Calculated properties

| compound | space group | functional | cell volume (Z = 2) [Å³] | volume per atom [Å³] |
|---|---|---|---|---|
| LiAg$_2$NbSeS$_3$ | Cm | GGA-PBEsol | 428.0 | 26.75 |